DFT results

1. orthorhombic PuMoB4 [Pbam, no. 55]: DFT-r2SCAN per-atom electron population of the occupied B(2p) states 2.3, band center ε_2p − EF of occupied B states -4.25 eV
2. tetragonal La2SbO2(1 0 1) [I4/mmm, no. 139], d_slab = 11.5 Å: SevenNet-l3i5 (machine-learned potential) E_surf 0.6 J m⁻²
3. Rb2MnF5 [P4/mmm]: r2SCAN+U nearest-neighbour bond length d(Mn–F) 1.87 Å, nearest-neighbour bond length d(Rb–F) 2.99 Å
4. tetragonal La2Rh3CuP4 [P-4m2, no. 115]: DFT-r2SCAN product of resistivity and electron mean free path along the least favourable axis 53.4 ×10⁻¹⁶ Ω m²